Calculated properties

Q: What does r²SCAN give for Ba5Ag5Zn2 (C2/m)?
A: The barium 5d density of states at the Fermi energy per eV per barium atom is 1.05, the silver 4d density of states at the Fermi energy per eV per silver atom is 0.030 and the zinc 3d density of states at the Fermi energy per eV per zinc atom is 0.005.

Q: What does rev-vdW-DF2 give for Ba₄Cu₃Ge₂₀ (Pm3̄n)?
A: The longitudinal sound velocity is 4.02 km/s, the shear sound velocity is 2.13 km/s and the Debye characteristic temperature is 248 K.
Experimentally, it has a Debye temperature of 283 K (clathrate, X-ray powder diffraction).

Q: What does SCAN+rVV10 give for Zr₃TaSi₄Te₄ (I4mm)?
A: The calculated band gap E_g is 0.00 eV.

Q: What does r²SCAN give for ordered CoGa₀.₂₅Al₀.₇₅ (Im3̄m)?
A: The mean atomic volume is 11.4 Å³/atom.

Q: What does r²SCAN give for Si₃Te₅S (P2₁/c) (temperature: 300)?
A: The LTC in the direction of easiest heat flow at room temperature from the phonon Boltzmann equation at the r2SCAN level is 0.84 W m-1 K-1, the average lattice thermal conductivity κ_L at room temperature without isotope scattering (Boltzmann transport equation, r2SCAN) is 0.73 W m-1 K-1, the four-phonon contribution to the total scattering rate of heat-carrying phonons at room temperature (BTE, r2SCAN) is 13.4 %, the phonon mean free path at 50% cumulative lattice thermal conductivity at room temperature (BTE, r2SCAN) is 20.8 nm, the lattice thermal conductivity along the a axis at room temperature from the Boltzmann transport equation with r2SCAN is 0.76 W m-1 K-1 and the κ_ph(300 K) parallel to b from the Peierls–Boltzmann equation at the r²SCAN level is 0.84 W m-1 K-1.

Task: estimate the DFT-LDA result for InBiTe2 (R3m).
Answer: average electron effective mass 0.23 mₑ

Task: estimate the r²SCAN result for Mg₂Ag₅Ga₃ (C2/c).
Answer: shear modulus of elasticity 26 GPa and Young's modulus E 70 GPa

Task: estimate the r2SCAN+rVV10 result for Rb₂TiP₂ (Ibam) (at 300 K).
Answer: lattice thermal conductivity along the a axis within a single 100 nm grain 0.87 W m-1 K-1, intragrain lattice thermal conductivity along b for a grain size of 100 nm 0.62 W m-1 K-1 and lattice contribution to the thermal conductivity along c within one grain of size 100 nm 3.6 W m-1 K-1

Q: What does HSE06 + SOC give for electrons in MgHgSn2P4 (I-4)?
A: The thermoelectric power at 600 K and a carrier density of 1e+18 cm⁻³ is -303 μV/K, the thermoelectric power at 600 K and a carrier density of 1e+19 cm⁻³ is -133 μV/K and the thermoelectric power at 600 K and a carrier density of 1e+20 cm⁻³ is -76 μV/K.

Task: estimate the r²SCAN result for YPdZnIn (F-43m).
Answer: bulk elastic modulus 95 GPa

Q: What does r²SCAN give for a (211) slab of LaNi₄As₂ (P4₂/mnm)?
A: The surface energy σ is 1.08 J/m^2.

Q: What does BEEF-vdW give for NiPtAg₂O₄ (P2/m) (+1.5% uniaxial strain along [010]) (remark: without LO-TO splitting)?
A: The highest-frequency Γ mode without LO–TO splitting is 602 1/cm.